First-principles data

AgCo3 (Pmmm) / PBEsol / unit cell volume 48.28 Å³ / number of formula units Z 1 / volume per atom 12.07 Å³
Mo4Hf3N7 (C2/m, #12) / HSE06 / unit cell volume 303.3 Å³ / number of formula units Z 2
SnCd2Gd (I4/mmm, #139) / r2SCAN / unit cell volume (8 atoms) 201.2 Å³
HfZrNiCu (Amm2) / r2SCAN / unit cell volume (8 atoms) 133.9 Å³
TaNbB2O8 (I-4m2) / r2SCAN / unit cell volume 212.6 Å³ / number of formula units Z 2 / volume per atom 8.860 Å³
ZnRh5Nb4 (P4/mmm, #123) / r2SCAN / unit cell volume (10 atoms) 151.9 Å³
InCd2AgSe4 (Pmn21, #31) / r²SCAN+rVV10 / unit cell volume (16 atoms) 448.5 Å³
barium tritelluride (C2/m, #12) / HSE06 / unit cell volume 299.9 Å³ / number of formula units Z 2
Mg3PH3 (Pm-3m) / PBEsol / unit cell volume (Z = 1) 109.7 Å³ / volume per atom 15.68 Å³
PdK3H5 (P4/mbm, #127) / r2SCAN / unit cell volume (Z = 2) 312.1 Å³
HfK2Cl2Br4 (C2/m, #12) / PBEsol / unit cell volume (18 atoms) 552.2 Å³ / volume per atom 30.68 Å³
Li2F (P-3m1) / PET-MAD-S 1.6 (machine-learned potential) / unit cell volume (3 atoms) 35.06 Å³
Ti8N7 (P4332, #212) / r2SCAN / unit cell volume (Z = 4) 606.6 Å³
Ag2IF·H2O (P21) / r²SCAN+rVV10 / unit cell volume 219.1 Å³ / number of formula units Z 2
MoTa (R-3m, #166) / PBEsol / unit cell volume (hexagonal axes) 390.9 Å³ / number of formula units Z 12
Ru2TiSi (Fm-3m) / optB86b-vdW / unit cell volume (16 atoms) 212.8 Å³ / volume per atom 13.30 Å³
γ-glycine (C2H5NO2) (P31) / r²SCAN+D3(BJ) / unit cell volume 225.7 Å³ / number of formula units Z 3 / volume per atom 7.524 Å³
Mo2IrRu5Al4 (I4/mmm) / optPBE-vdW / unit cell volume 338.1 Å³ / number of formula units Z 2
Si (Ia-3) / Tersoff (force field) / unit cell volume (16 atoms) 293.4 Å³
Ba2P (Pnnm, #58) / PBEsol / unit cell volume (6 atoms) 264.5 Å³
ZnBe3Te4 (P-43m, #215) / PET-OMAD-S+D3(BJ) (machine-learned potential) / unit cell volume 181.5 Å³ / number of atoms in the cell 8
InMn2Ge (I4mm, #107) / r2SCAN / unit cell volume (Z = 2) 142.2 Å³
L10 iron platinum / PBEsol / unit cell volume 26.82 Å³ / number of atoms in the cell 2 / volume per atom 13.41 Å³
Al4S4TeSe (Cm) / HSE06+D3 / unit cell volume 459.2 Å³ / number of formula units Z 2